Cd2Sn2HgTe5 (P-1), P-1 order with 44% unlike pairs by PBEsol -> average volume per atom 28.4 A^3/atom